DFT results

cubic CuPt7 in Fm-3m | MACE-MPA-0 (machine-learned potential) | volume of the conventional unit cell (Z = 4): 486.6 Å³ | volume per atom: 15.21 Å³
tetragonal Al2PN in P-4m2 | PET-OMAD-S (machine-learned potential) | volume of the unit cell: 59.10 Å³ | number of atoms in the cell: 4
rutile niobium dioxide | CHGNet 0.3.0 (machine-learned potential) | unit-cell volume (Z = 2): 73.46 Å³
rhombohedral Ta2V2W3 in R-3m | hybrid DFT (HSE06) | volume of the conventional unit cell (hexagonal axes, 21 atoms): 327.3 Å³
rhombohedral Cd3ZnS2Se2 in R3m | HISS | conventional cell volume (hexagonal axes): 606.5 Å³ | number of atoms in the cell: 24 | volume per atom: 25.27 Å³
monoclinic LaYSc2O6 in Cm | DFT (r2SCAN) | volume of the unit cell: 266.3 Å³ | number of formula units Z: 2 | volume per atom: 13.32 Å³
rhombohedral TiNiSi4 in R-3m | DFT-PBEsol | unit cell volume (hexagonal axes, 18 atoms): 261.1 Å³
Bi24Sb2O41 in P222 | DFT (r2SCAN) | unit-cell volume (67 atoms): 1108 Å³ | volume per atom: 16.53 Å³
Hf3Mo2Ag in P4/mmm | DFT (r2SCAN) | unit cell volume (6 atoms): 112.3 Å³
trigonal ScAl6GaAs8 in P3m1 | DFT-PBEsol | cell volume: 375.7 Å³ | number of atoms in the cell: 16
tetragonal W2Mo in I4/mmm | optB88-vdW | cell volume V (Z = 2): 95.75 Å³ | volume per atom: 15.96 Å³
cubic PTO | AM05 | unit cell volume (Z = 1): 60.13 Å³ | volume per atom: 12.03 Å³